{"formula": "Al4N2PAs", "sg": "Pmm2", "xc": "HSE06", "volume [Å³ per atom]": 15.2}